Simulation summary

Q: What does PET-MAD-S 1.6+D3(BJ) (machine-learned potential) give for Ba2TiSnO6 [P4/mmm]?
A: The volume of the unit cell (10 atoms) is 133.1 Å³.

Q: What does r2SCAN+U give for NaPb2FeO6 [Pm]?
A: The volume of the unit cell is 269.8 Å³, the number of atoms in the cell is 20 and the volume per atom is 13.49 Å³.

Task: estimate the SevenNet-0 (machine-learned potential) result for Al₂Co₅Ti₃ [P4/mmm].
Answer: volume of the unit cell (10 atoms) 126.6 Å³ and volume per atom 12.66 Å³

Q: What does DFT (PBEsol) give for Ti₃NbO₈ [P6₃mc]?
A: The volume of the unit cell is 278.2 Å³ and the number of atoms in the cell is 24.